crystal & space group & method & formation energy [eV atom⁻¹] \\
\hline
cubic AgCuIn & F-43m & r²SCAN & 0.09 \\
orthorhombic LiBaYSe3 & Cmcm & r²SCAN+rVV10 & -2.13 \\